{"formula": "YGaI", "sg": "P-3m1, trigonal", "xc": "r2SCAN+rVV10", "interband absorption onset energy [eV]": 0.61, "solar energy absorption of an opaque layer [%]": 62, "light transmittance τ_v of a 10 nm layer [%]": 37, "hyperbolic window width [eV]": 0.00, "mean imaginary part of the interband dielectric function from 800 to 2500 nm": 5.4}